First-principles data

* Na3Fe(PO4)2 in C2/c: r2SCAN+U and HSE06 optical permittivity ε_opt 2.90, ε_ion 7.88, refr. index 1.70, birefringence 0.095, sub-bandgap reflectance 0.067, electronic part of the polarisability (αel) 14.6 Å³ per formula unit
* double perovskite BYNO: r2SCANh optical permittivity ε_opt 4.23, wavenumber of the lowest optical phonon at the Γ point -74 cm-1, wavenumber of the highest vibrational mode at the Brillouin zone center with TO–LO splitting 821 cm-1
* Cs2Gd6N2Te7 in C2/m: r2SCAN+rVV10 and PBEsol optical permittivity ε_opt 7.80, ε_ion 8.86, refr. index 2.79, birefringence 0.413, sub-bandgap reflectance 0.223, electronic part of the polarisability (αel) 93.6 Å³ per formula unit
* NaTl3Cu4Te2O12 in C2/m: DFT-HSE06 optical permittivity ε_opt 4.54, refr. index 2.13, birefringence 0.180, sub-bandgap reflectance 0.131, electronic part of the polarisability (αel) 39.9 Å³ per formula unit
* Cu2SiS3 in Imm2: DFT-r2SCAN optical permittivity ε_opt 8.37, ε_ion 2.25, refr. index 2.89, birefringence 0.032, sub-bandgap reflectance 0.236, electronic part of the polarisability (αel) 17.8 Å³ per formula unit
* SrMnHfN3 in P2_1/m: DFT-HSE06 optical permittivity ε_opt 6.73, refr. index 2.59, birefringence 0.653, sub-bandgap reflectance 0.197, electronic part of the polarisability (αel) 14.3 Å³ per formula unit
* Ba3SrZn2W2O12 in R3m: DFT-HSE06 optical permittivity ε_opt 4.28, refr. index 2.07, birefringence 0.001, sub-bandgap reflectance 0.121, electronic part of the polarisability (αel) 32.9 Å³ per formula unit
* GaCrTeO6 in P4_2nm: DFT-HSE06 optical permittivity ε_opt 4.24, refr. index 2.06, birefringence 0.131, sub-bandgap reflectance 0.120, electronic part of the polarisability (αel) 11.6 Å³ per formula unit
* PtGeSe3 in C2/m: r2SCAN and r2SCAN+rVV10 optical permittivity ε_opt 8.61, ε_ion 0.90, refr. index 2.93, birefringence 0.543, sub-bandgap reflectance 0.242, electronic part of the polarisability (αel) 21.1 Å³ per formula unit
* BaSnSi2O6 in Cmcm: DFT-r2SCAN optical permittivity ε_opt 3.27, ε_ion 5.94, refr. index 1.81, birefringence 0.063, sub-bandgap reflectance 0.083, electronic part of the polarisability (αel) 15.6 Å³ per formula unit
* graftonite iron(II) phosphate: r2SCAN+U and HSE06 optical permittivity ε_opt 3.05, ε_ion 7.48, refr. index 1.75, birefringence 0.015, sub-bandgap reflectance 0.074, electronic part of the polarisability (αel) 14.7 Å³ per formula unit [experiment: Fe3(PO4)2 (sarcopside, P21/c): refractive index 1.73 (at 589 nm, greatest principal value, natural mineral)]
* rock-salt PbTe in Fm-3m: DFT-HSE06 optical permittivity ε_opt 21.7 [experiment: electronic permittivity 34 (NaCl type, 4.2 K, from magnetoplasma fit, n-type, strip-line magnetoplasma spectroscopy)]